Calculated properties

r2SCAN gives Zn2Pt2Y (P2_1/m) a real part of the dielectric function at 633 nm of -4.1 and an imaginary part of the dielectric function at 633 nm of 13.
r2SCAN gives Zn2PdLaSi (Imm2) a real part of the dielectric function at 633 nm of -4.6 and an imaginary part of the dielectric function at 633 nm of 15.
r2SCAN gives In3RuY2 (P6_3/mmc) a real part of the dielectric function at 633 nm of 3.5 and an imaginary part of the dielectric function at 633 nm of 19.
r2SCAN gives GaMg14Si (P-6m2) a real part of the dielectric function at 633 nm of -34 and an imaginary part of the dielectric function at 633 nm of 19.
r2SCAN predicts that tetragonal Sn3Ru2 has a real part of the dielectric function at 633 nm of 15 and an imaginary part of the dielectric function at 633 nm of 20.
r2SCAN+rVV10 predicts that Y4PtTeSe2 (P2/m) has a real part of the dielectric function at 633 nm of 3.3 and an imaginary part of the dielectric function at 633 nm of 5.3.
r2SCAN predicts that BaCa2LaIn4 (R-3m) has a real part of the dielectric function at 633 nm of -8.0 and an imaginary part of the dielectric function at 633 nm of 21.
r2SCAN predicts that TiRhIrZn (F-43m) has a real part of the dielectric function at 633 nm of 2.4 and an imaginary part of the dielectric function at 633 nm of 22.
r2SCAN predicts that Pt8Ti (I4/mmm) has a real part of the dielectric function at 633 nm of -8.0 and an imaginary part of the dielectric function at 633 nm of 31.
r2SCAN gives TaRh2Ge (Cmcm) a real part of the dielectric function at 633 nm of 14 and an imaginary part of the dielectric function at 633 nm of 21.
r2SCAN predicts that Rh3Fe2Mn (P4/mmm) has a real part of the dielectric function at 633 nm of 8.2 and an imaginary part of the dielectric function at 633 nm of 34.
r2SCAN predicts that Ba3SrMg8 (R3m) has a real part of the dielectric function at 633 nm of -11 and an imaginary part of the dielectric function at 633 nm of 7.9.
r2SCAN predicts that AgLa4N (Pmmn) has a real part of the dielectric function at 633 nm of -3.9 and an imaginary part of the dielectric function at 633 nm of 13.
r2SCAN gives Al2TiSc (P4/mmm) a real part of the dielectric function at 633 nm of 2.0 and an imaginary part of the dielectric function at 633 nm of 17.
r2SCAN gives PtTi3Te6 (R-3) a real part of the dielectric function at 633 nm of 3.7 and an imaginary part of the dielectric function at 633 nm of 13.
r2SCAN gives LaRh2SnGe (P4/nmm) a real part of the dielectric function at 633 nm of -1.7 and an imaginary part of the dielectric function at 633 nm of 17.